Calculated properties

V2SiO5 (No. 70) was studied in r²SCAN+U, where its average phonon frequency of the V atoms equals 293 cm^-1, its average phonon frequency of the Si atoms equals 595 cm^-1 and its average phonon frequency of the O atoms equals 487 cm^-1. Li3TaO4 (No. 12) was studied in r²SCAN, where its average phonon frequency of the Li atoms equals 356 cm^-1, its average phonon frequency of the Ta atoms equals 170 cm^-1 and its average phonon frequency of the O atoms equals 446 cm^-1. Within r²SCAN, CaNb3O6 (No. 71) is found to have a phonon band centre of 350 cm^-1, a θ_D (from mean phonon frequency) of 672 K, a largest gap in the phonon spectrum of 0 cm^-1, a vibrational zero-point energy of 65.1 meV/atom and a c_v at 298 K of 0.467 J/g·K. Within r²SCAN+U, Ga2VO4 (No. 74) is found to have an average phonon frequency of the Ga atoms of 234 cm^-1, an average phonon frequency of the V atoms of 293 cm^-1 and an average phonon frequency of the O atoms of 470 cm^-1. Within r²SCAN, Li4SeO5 (No. 15) is found to have an average phonon frequency of the Li atoms of 412 cm^-1, an average phonon frequency of the Se atoms of 335 cm^-1 and an average phonon frequency of the O atoms of 461 cm^-1. Ni2In3 (P-3m1) was studied in r²SCAN, where its average phonon frequency of the Ni atoms equals 159 cm^-1 and its average phonon frequency of the In atoms equals 123 cm^-1. C10H10Br4MnN2 (No. 15) was studied in r²SCAN+rVV10, where its average phonon frequency of the N atoms equals 795 cm^-1, its average phonon frequency of the H atoms equals 1681 cm^-1, its average phonon frequency of the Mn atoms equals 134 cm^-1, its average phonon frequency of the C atoms equals 867 cm^-1 and its average phonon frequency of the Br atoms equals 91 cm^-1. Ag3SbSe2S2 (No. 5) was studied in r²SCAN+rVV10, where its average phonon frequency of the Ag atoms equals 74 cm^-1, its average phonon frequency of the Sb atoms equals 146 cm^-1, its average phonon frequency of the Se atoms equals 135 cm^-1 and its average phonon frequency of the S atoms equals 234 cm^-1. BaAg2S2 (No. 164) was studied in r²SCAN, where its average phonon frequency of the Ag atoms equals 61 cm^-1, its average phonon frequency of the Ba atoms equals 93 cm^-1 and its average phonon frequency of the S atoms equals 202 cm^-1. Within r²SCAN, RhSi2O(PO4)3 (No. 150) is found to have an average phonon frequency of the Rh atoms of 254 cm^-1, an average phonon frequency of the Si atoms of 610 cm^-1, an average phonon frequency of the P atoms of 648 cm^-1 and an average phonon frequency of the O atoms of 548 cm^-1. Sc4Rh7Ge6 (No. 229) was studied in r²SCAN, where its average phonon frequency of the Sc atoms equals 177 cm^-1, its average phonon frequency of the Rh atoms equals 168 cm^-1 and its average phonon frequency of the Ge atoms equals 191 cm^-1. Within r²SCAN+U+rVV10, Cs3Cr2Cl9 (No. 194) is found to have an average phonon frequency of the Cs atoms of 59 cm^-1, an average phonon frequency of the Cr atoms of 246 cm^-1 and an average phonon frequency of the Cl atoms of 175 cm^-1. Within r²SCAN, Sc2Ir (No. 227) is found to have an average phonon frequency of the Sc atoms of 197 cm^-1 and an average phonon frequency of the Ir atoms of 86 cm^-1. Fe2Al3Si (No. 227) was studied in r²SCAN, where its average phonon frequency of the Fe atoms equals 229 cm^-1, its average phonon frequency of the Al atoms equals 275 cm^-1 and its average phonon frequency of the Si atoms equals 312 cm^-1. Within r²SCAN, GdP5 (No. 11) is found to have an average phonon frequency of the Gd atoms of 105 cm^-1 and an average phonon frequency of the P atoms of 300 cm^-1. SrNb2O6 (No. 12) was studied in r²SCAN, where its average phonon frequency of the Sr atoms equals 130 cm^-1, its average phonon frequency of the Nb atoms equals 261 cm^-1 and its average phonon frequency of the O atoms equals 432 cm^-1. CsHf2(PO4)3 (No. 167) was studied in r²SCAN, where its average phonon frequency of the Cs atoms equals 69 cm^-1, its average phonon frequency of the Hf atoms equals 165 cm^-1, its average phonon frequency of the P atoms equals 660 cm^-1 and its average phonon frequency of the O atoms equals 506 cm^-1. Within r²SCAN+rVV10, SrCuInSe3 (No. 11) is found to have an average phonon frequency of the Sr atoms of 106 cm^-1, an average phonon frequency of the Cu atoms of 123 cm^-1, an average phonon frequency of the In atoms of 110 cm^-1 and an average phonon frequency of the Se atoms of 134 cm^-1. LaAl3(BO3)4 (No. 155) was studied in r²SCAN, where its average phonon frequency of the La atoms equals 139 cm^-1, its average phonon frequency of the Al atoms equals 407 cm^-1, its average phonon frequency of the B atoms equals 911 cm^-1 and its average phonon frequency of the O atoms equals 542 cm^-1. Na3AgS2 (No. 72) was studied in r²SCAN, where its average phonon frequency of the Na atoms equals 167 cm^-1, its average phonon frequency of the Ag atoms equals 83 cm^-1 and its average phonon frequency of the S atoms equals 209 cm^-1. Within r²SCAN, Sb2O5 (No. 15) is found to have an average phonon frequency of the Sb atoms of 233 cm^-1 and an average phonon frequency of the O atoms of 474 cm^-1. Within r²SCAN, Sr6ScGa(BO3)6 (No. 148) is found to have an average phonon frequency of the Sr atoms of 140 cm^-1, an average phonon frequency of the Sc atoms of 274 cm^-1, an average phonon frequency of the Ga atoms of 236 cm^-1, an average phonon frequency of the B atoms of 899 cm^-1 and an average phonon frequency of the O atoms of 477 cm^-1. Within r²SCAN, LiSr3Be3(BO3)3F4 (R3m) is found to have an average phonon frequency of the Li atoms of 414 cm^-1, an average phonon frequency of the Sr atoms of 131 cm^-1, an average phonon frequency of the Be atoms of 704 cm^-1, an average phonon frequency of the B atoms of 919 cm^-1, an average phonon frequency of the O atoms of 519 cm^-1 and an average phonon frequency of the F atoms of 286 cm^-1. Within r²SCAN+U, AgNi2CoF8 (No. 65) is found to have an average phonon frequency of the Ag atoms of 147 cm^-1, an average phonon frequency of the Ni atoms of 222 cm^-1, an average phonon frequency of the Co atoms of 232 cm^-1 and an average phonon frequency of the F atoms of 282 cm^-1. Within r²SCAN+U, Ba3Mn2O6 (I4/mmm) is found to have an average phonon frequency of the Ba atoms of 110 cm^-1, an average phonon frequency of the Mn atoms of 256 cm^-1 and an average phonon frequency of the O atoms of 313 cm^-1. Within r²SCAN, Cu2Mg7O9 (P-1) is found to have an average phonon frequency of the Cu atoms of 204 cm^-1, an average phonon frequency of the Mg atoms of 343 cm^-1 and an average phonon frequency of the O atoms of 431 cm^-1. Within r²SCAN, CaSnV2O8 (No. 12) is found to have an average phonon frequency of the Ca atoms of 191 cm^-1, an average phonon frequency of the Sn atoms of 201 cm^-1, an average phonon frequency of the V atoms of 422 cm^-1 and an average phonon frequency of the O atoms of 445 cm^-1. Within r²SCAN, rammelsbergite (NiAs2) is found to have an average phonon frequency of the Ni atoms of 228 cm^-1 and an average phonon frequency of the As atoms of 183 cm^-1. Within r²SCAN+rVV10, Ca5Sb3 (No. 193) is found to have an average phonon frequency of the Ca atoms of 153 cm^-1 and an average phonon frequency of the Sb atoms of 100 cm^-1. ZnIrTeO6 (No. 163) was studied in r²SCAN, where its phonon band centre equals 374 cm^-1, its θ_D (from mean phonon frequency) equals 718 K, its largest gap in the phonon spectrum equals 50 cm^-1, its vibrational zero-point energy equals 69.6 meV/atom and its c_v at 298 K equals 0.348 J/g·K. Cd5ZnO6 (No. 12) was studied in r²SCAN, where its average phonon frequency of the Cd atoms equals 133 cm^-1, its average phonon frequency of the Zn atoms equals 143 cm^-1 and its average phonon frequency of the O atoms equals 327 cm^-1. Within r²SCAN+rVV10, HfP2S6 (No. 146) is found to have an average phonon frequency of the Hf atoms of 115 cm^-1, an average phonon frequency of the P atoms of 414 cm^-1 and an average phonon frequency of the S atoms of 252 cm^-1.